{"formula": "RbLuW2O8", "sg": "Pbcn, No. 60", "xc": "r2SCANh", "formation enthalpy [eV atom⁻¹]": -2.71}
{"formula": "GdPaPt2", "sg": "P21/m, No. 11", "xc": "r²SCAN", "remark": "the magnetic order is undecided", "largest local moment [μ_B]": 7.06, "saturation magnetic polarisation Js [T]": 0.00, "energy of the lowest non-ferromagnetic order relative to the ferromagnetic state [meV per magnetic atom]": -2}
{"formula": "Ga2NP", "sg": "R3m, No. 160", "case": "(11-20) surface, 5.3 Å film", "xc": "GGA-PBEsol", "surface ionization potential (IP) [eV]": 5.24}
{"formula": "K2FeVF6", "sg": "Fm-3m, No. 225", "xc": "r²SCAN", "density [g/cm3]": 3.57, "signed distance to the hull of all other phases (positive above) [meV atom⁻¹]": 61, "atomisation energy per atom [eV atom⁻¹]": 4.52}
{"formula": "Li2Ti3S6", "sg": "R-3, No. 148", "xc": "r2SCAN+rVV10, for the best-conducting or the mean polarisation", "lowest plasmon energy for the most conductive or the average polarisation [eV]": 1.01}
{"formula": "CuSi2AsP2", "sg": "Cc", "xc": "HSE", "computed smallest valence-to-conduction band separation at the same k-point [eV]": 1.16}
{"formula": "La3SbSe2", "sg": "P63/mmc, No. 194", "case": "element: F", "xc": "r2SCAN+rVV10", "avg. E_bind of interstitial F [eV atom⁻¹]": 5.52, "relative volume change on filling with fluorine [%]": 3.2, "moles of F atoms taken up per mole of host formula units": 1, "energy of the F-filled structure relative to competing phases [meV atom⁻¹]": 37, "mean binding energy of the F atoms taken up on filling [eV]": 5.52}
{"formula": "SrBiRuO6", "sg": "P-31m, No. 162", "xc": "r²SCAN", "volume [Å³/atom]": 14.8}
{"formula": "GaAlPSb", "sg": "P3m1", "case": "neutral Sb-on-P antisite, 36-atom cell, from the pure elements", "xc": "GGA-PBE", "remark": "doubtful: it includes the strain energy of another functional's geometry", "formation energy E_f [eV]": 0.64}
{"formula": "cubic SrHfO3", "sg": "Pm-3m", "xc": "GW (G0W0@LDA)", "computed band gap [eV]": 5.73, "measured": "band gap 6.1 eV (cubic perovskite)"}
{"formula": "film of Ga15In21N36 with cadmium impurities (thickness = 1000 nm, host doping = 1 × 10¹⁷/cm³)", "xc": "VASP (PBE+U)", "solar cell efficiency [%]": 23.9}
{"formula": "B6N5P", "sg": "R3, No. 146", "case": "-2.4% biaxial strain in the (0001) plane", "xc": "revPBE", "hole effective mass (harmonic mean over directions) [m0]": 0.757}